Simulation summary

DFT-r2SCAN predicts that CaAgSn (space group P6̄m2) has a ⟨q_Bader⟩(Ca) of 1.39 e, a ⟨q_Bader⟩(Ag) of -0.64 e and a ⟨q_Bader⟩(Sn) of -0.74 e.
r²SCAN+U predicts that MnSnVF₆ (space group P3̄1c) has a ⟨q_Bader⟩(Mn) of 1.64 e, a ⟨q_Bader⟩(Sn) of 1.70 e, a ⟨q_Bader⟩(V) of 1.62 e and a ⟨q_Bader⟩(F) of -0.83 e.
r²SCAN+rVV10 gives La₃IrSe₂ (space group Fddd) a ⟨q_Bader⟩(La) of 1.57 e, a ⟨q_Bader⟩(Ir) of -1.99 e and a ⟨q_Bader⟩(Se) of -1.37 e.
r²SCAN+rVV10 predicts that Sn₆As₂Se₃S (space group C2/m) has a ⟨q_Bader⟩(Sn) of 0.88 e, a ⟨q_Bader⟩(As) of -0.84 e, a ⟨q_Bader⟩(Se) of -0.86 e and a ⟨q_Bader⟩(S) of -1.03 e.
DFT-r2SCAN gives BiPO₄ (space group Pmn2₁) a ⟨q_Bader⟩(Bi) of 2.15 e, a ⟨q_Bader⟩(P) of 3.86 e and a ⟨q_Bader⟩(O) of -1.50 e.
r²SCAN+U gives ScWO₄ (space group Cmmm) a ⟨q_Bader⟩(Sc) of 2.16 e, a ⟨q_Bader⟩(W) of 2.91 e and a ⟨q_Bader⟩(O) of -1.27 e.
DFT-r2SCAN predicts that CaSi₂₃ (space group Pm3̄n) has a ⟨q_Bader⟩(Ca) of 1.43 e and a ⟨q_Bader⟩(Si) of -0.06 e.
r²SCAN+rVV10 gives Hg5I2 (space group C2/m) a ⟨q_Bader⟩(Hg) of 0.12 e and a ⟨q_Bader⟩(I) of -0.30 e.
DFT-r2SCAN gives LuCo3P2 (space group Pmmn) a ⟨q_Bader⟩(Lu) of 1.69 e, a ⟨q_Bader⟩(Co) of -0.01 e and a ⟨q_Bader⟩(P) of -0.83 e.
DFT-r2SCAN gives NiPtSn₂ (space group P3̄m1) a ⟨q_Bader⟩(Ni) of -0.28 e, a ⟨q_Bader⟩(Pt) of -1.07 e and a ⟨q_Bader⟩(Sn) of 0.68 e.
r²SCAN+rVV10 gives KAg2LaCl6 (space group R3) a ⟨q_Bader⟩(K) of 0.87 e, a ⟨q_Bader⟩(Ag) of 0.62 e, a ⟨q_Bader⟩(La) of 2.13 e and a ⟨q_Bader⟩(Cl) of -0.70 e.
DFT-r2SCAN predicts that Zr₃Ru₅B₂ (space group P4/mbm) has a ⟨q_Bader⟩(Zr) of 1.62 e, a ⟨q_Bader⟩(Ru) of -0.84 e and a ⟨q_Bader⟩(B) of -0.33 e.
r²SCAN+rVV10 gives K₂TlAs (space group Pbcm) a ⟨q_Bader⟩(K) of 0.74 e, a ⟨q_Bader⟩(Tl) of -0.17 e and a ⟨q_Bader⟩(As) of -1.32 e.
DFT-r2SCAN gives LaMo₂SbO₉ (space group C2/c) a ⟨q_Bader⟩(La) of 2.34 e, a ⟨q_Bader⟩(Mo) of 2.74 e, a ⟨q_Bader⟩(Sb) of 2.01 e and a ⟨q_Bader⟩(O) of -1.09 e.
r²SCAN+U gives CoMn₄O₈ (space group C2/m) a ⟨q_Bader⟩(Co) of 1.46 e, a ⟨q_Bader⟩(Mn) of 1.85 e and a ⟨q_Bader⟩(O) of -1.11 e.
DFT-r2SCAN predicts that Ag₇Te₆F₃₁ (space group P1) has a ⟨q_Bader⟩(Ag) of 0.84 e, a ⟨q_Bader⟩(Te) of 2.77 e and a ⟨q_Bader⟩(F) of -0.73 e.